Compound, Space group, Method, Mean electron velocity over the first 50 nm of travel (E = 100 kV/cm) [10⁷ cm/s], Electron drift velocity at 100 kV/cm [10⁷ cm/s]
GaGeO₃, "P3̄1m, trigonal", ensemble Monte Carlo (on r²SCAN's valleys corrected by HSE06), 1.44, 1.53